Simulation summary

When PbLaAuSeTe2 [Cmcm] is calculated with DFT (PBEsol), the transverse speed of sound in a polycrystal is 1.443 km/s and the elastic Debye temperature is 158.0 K.
When HgMg3S2Te2 [R3m] is calculated with DFT (PBEsol), the lowest optical phonon at the zone centre (negative if imaginary) is 21.02 cm⁻¹.
We ran r2SCAN+rVV10 on CsPdTe [C2/m] and found that its vibrational free energy (50 K) is 14 meV/atom, its vibrational free energy (100 K) is 4 meV/atom, its vibrational free energy (200 K) is -32 meV/atom, its vibrational free energy (298 K) is -79 meV/atom, its vibrational free energy (600 K) is -269 meV/atom and its vibrational free energy (1000 K) is -581 meV/atom.
When TlBrO4 [Pnma] is calculated with r2SCAN meta-GGA, the distance to the next valence band is 0.04 eV.
We ran r2SCAN with HSE06 band edges on O vacancy in fergusonite YNbO4 [C2/c] (site 8f at 0.25 0.47 0.2) (remark: further charges may be stable) and found that its transition level above valence band (+2/+1) is 3.28 eV, its transition level below conduction band (+2/+1) is 1.96 eV, its transition level above valence band (+1/0) is 3.85 eV, its transition level below conduction band (+1/0) is 1.39 eV, its transition level above valence band (0/-1) is 4.66 eV and its transition level below conduction band (0/-1) is 0.58 eV.
We ran r2SCAN meta-GGA on MgTi5Ga3 [P63/mcm] and found that its volume is 16 Å³/atom.
When InScGaY2N5 [Cm] is calculated with r2SCAN meta-GGA, the static dielectric constant is 12.
We ran r2SCAN meta-GGA on a neutral vacancy on the O sublattice in lanthanum stannate pyrochlore (under oxygen-rich conditions) and found that its formation energy is 4.8 eV.
We ran r2SCAN meta-GGA on Ca2Mn2SbAsH2 [P4mm] (1/1 superlattice) (remark: not the ground state; doubtful: it includes the strain energy of another functional's geometry) and found that its formation energy is -0.6 eV/atom.
When interstitial H next to interstitial O in HfZrO4 [Pc] (an ordered alloy) is calculated with HSE06 hybrid DFT, the binding energy (positive if they attract) (H_i(+1) + O_i(0) → H_i–O_i(+1)) is 0.08 eV, the binding energy (positive if they attract) (H_i(+1) + O_i(-2) → H_i–O_i(-1)) is 0.76 eV and the binding energy (positive if they attract) (H_i(-1) + O_i(-2) → H_i–O_i(-3)) is 0.37 eV.
When a B1 MgO(100)/cubic SrTiO3(100) stack is calculated with r2SCAN+rVV10, the work of separation is 1.06 J/m², the shortest distance across is 2.06 Å and the interface dipole is -1.02 eV.
When amorphous Ge22Sb9Te45Se24 is calculated with r2SCAN+rVV10 (remark: a learned potential made the glass; this method failed its lab check; its conductivities tend to be low), the Allen-Feldman thermal conductivity at 300 K is 0.140 W/(m K) and the thermal diffusivity at 300 K is 0.116 mm²/s.
When ScMgGaAl [Pmmm] is calculated with r2SCAN meta-GGA (remark: metallic, and in good metals electrons carry most of the heat), the bulk over shear modulus is 1.16, the longitudinal sound speed is 6.52 km/s, the transverse sound speed is 4.13 km/s, the mean sound speed is 4.54 km/s, the Debye temperature is 514 K and the minimum lattice thermal conductivity is 1.2 W/(m K).
We ran r2SCAN meta-GGA on NaCuF5 [C2/c] and found that its energy above hull is 30 meV/atom, its cohesive energy is 3.16 eV/atom and its density is 3.30 g/cm³.
We ran r2SCAN meta-GGA on Ce3Pa2PuN6 [C2/m] and found that its states at the Fermi level per eV per atom of its element (N 2p) is 0.027.
We ran r2SCAN meta-GGA on Y4MgCu5 [P4/mmm] and found that its mean Bader charge (Y) is 1.50 e, its mean Bader charge (Mg) is 1.50 e and its mean Bader charge (Cu) is -1.50 e.
When CmB3O6 [C2/c] is calculated with r2SCAN meta-GGA, the mean Bader basin volume (Cm) is 16.2 Å³, the mean Bader basin volume (B) is 1.4 Å³ and the mean Bader basin volume (O) is 13.4 Å³.
When Y2Sc2Cu4O4TeSe3 [I4mm] is calculated with DFT (PBEsol), the formation energy is -1.9 eV/atom.
We ran r2SCAN meta-GGA on Sc4SnC2As [P-6m2] and found that its field gradient Vzz (Sn) is -38.8 ×10²¹ V/m², its field gradient's asymmetry (Sn) is 0.00, its field gradient Vzz (C) is 0.33 ×10²¹ V/m², its field gradient's asymmetry (C) is 0.00, its field gradient Vzz (As) is -19.1 ×10²¹ V/m² and its field gradient's asymmetry (As) is 0.00.
When CrMn2 [P63/mmc] is calculated with r2SCAN meta-GGA, the resistivity times mean free path along worst axis is 55.1 ×10⁻¹⁶ Ω m².
We ran MACE-MPA-0 (machine-learned potential) on CaNiO2 [P4/mmm] and found that its volume is 12 Å³/atom.
We ran r2SCAN meta-GGA on NpIn3 [Pm-3m] and found that its absorption of a small sphere in water (400 to 700 nm) is 15 μm²/μm³ and its absorption of a small sphere in water (700 to 1350 nm) is 3.7 μm²/μm³.
When VMo2TaS8 [Pmm2] (sheared by +4.5% between the [010] and [100] axes) is calculated with mBEEF, the density of states within about 0.4 eV of the Fermi level is 0.460 states/eV per atom.
We ran HSE06+D3(BJ) on GaSb2Se [R3m] and found that its density of states within about 0.2 eV of the Fermi level is 0.319 states/eV per atom and its mean Fermi velocity is 6.333 10⁵ m/s.
When a substitutional Sn impurity at the Al site (site 6 of 7) in MoAl4 [Cm] (1-in-24 replacement) is calculated with r2SCAN meta-GGA, the lattice constant a is 5.277 Å, the lattice constant b is 17.74 Å, the lattice constant c is 5.233 Å, the mean distance from the doped site to its 12 nearest neighbours is 2.946 Å and the change in volume per atom is 1.629 %.
When the 4H-SiC(000-1)/NiSi2 interface is calculated with r2SCAN meta-GGA, the interface energy is 1.59 J/m².
When Co substituting for Ni in NiC2O4 [P21/c] (1 in 4) is calculated with r2SCAN+rVV10 (remark: not the ground state), the net spin moment of the cell is 9 μB and the largest spin moment on one atom is 2.645 μB.
We ran r2SCAN+rVV10 on the (1-11) face of PdSeI2 [P-1] and found that its surface energy is 0.2 J/m2.
We ran r2SCAN+rVV10 with HSE06 band edges on a substitutional Cl impurity at the Se site in ScSiSe3 [R-3] and found that its transition level above valence band (+1/-1) is 1.76 eV and its transition level below conduction band (+1/-1) is 0.27 eV.
We ran SevenNet-0 (machine-learned potential) on the (11-20) face of Ti2Nb2C3N [R-3m] (4.6 Å slab) and found that its surface energy is 2.8 J/m2.
When Rb2Cd2InCl7 [I4/mmm] is calculated with HSE06 hybrid DFT, the calculated band gap is 3.6 eV.
We ran r2SCAN meta-GGA on Sc2InB2N5 [P-1] (remark: doubtful) and found that its mean electron effective mass is 0.81 m_e.